Computed values

## In2SnO5 in Cmcm
r2SCAN results
Bader partial charge averaged over In sites: 1.99 e
Bader partial charge averaged over Sn sites: 2.57 e
Bader partial charge averaged over O sites: -1.31 e

## ZrCo8Zn3 in P3m1
r2SCAN results
Bader partial charge averaged over Zr sites: 1.56 e
Bader partial charge averaged over Co sites: -0.28 e
Bader partial charge averaged over Zn sites: 0.22 e

## CmMnPO in P4/nmm
r2SCAN results
mean net Bader charge per curium atom: 1.99 e
Bader partial charge averaged over Mn sites: 0.79 e
Bader partial charge averaged over P sites: -1.45 e
Bader partial charge averaged over O sites: -1.32 e

## Rb3HClF in P2_1/m
r2SCAN+rVV10 results
Bader partial charge averaged over Rb sites: 0.84 e
Bader partial charge averaged over H sites: -0.78 e
Bader partial charge averaged over Cl sites: -0.85 e
Bader partial charge averaged over F sites: -0.88 e

## La2Ni2Zn3Al in Cm
r2SCAN results
Bader partial charge averaged over La sites: 1.28 e
Bader partial charge averaged over Ni sites: -1.16 e
Bader partial charge averaged over Zn sites: -0.33 e
Bader partial charge averaged over Al sites: 0.75 e

## C8H8Br2 in P2_1/c
r2SCAN+rVV10 results
Bader partial charge averaged over C sites: -0.03 e
Bader partial charge averaged over H sites: 0.08 e
Bader partial charge averaged over Br sites: -0.19 e

## double perovskite strontium gallium tantalate in Fm-3m
r2SCAN results
Bader partial charge averaged over Sr sites: 1.64 e
Bader partial charge averaged over Ga sites: 2.05 e
Bader partial charge averaged over Ta sites: 2.98 e
Bader partial charge averaged over O sites: -1.38 e

## K2CdZr(C2O4)4·8H2O in I-4
r2SCAN+rVV10 results
Bader partial charge averaged over K sites: 0.89 e
Bader partial charge averaged over Cd sites: 1.45 e
Bader partial charge averaged over Zr sites: 2.74 e
Bader partial charge averaged over H sites: 0.62 e
Bader partial charge averaged over C sites: 1.75 e
Bader partial charge averaged over O sites: -1.25 e